First-principles data

Within r2SCAN+rVV10 shifted to the HSE06 gap, C8H14K2O12 (P21/c) is found to have an onset of direct absorption at 1 per μm of 6.34 eV, a computed onset above band gap of 0.19 eV, an onset of direct absorption at 10 per μm of 7.02 eV, a direct absorption at 589 nm of 0.00 per μm and an efficiency of an ideal solar cell 0.5 μm thick by direct absorption of 0.0 %.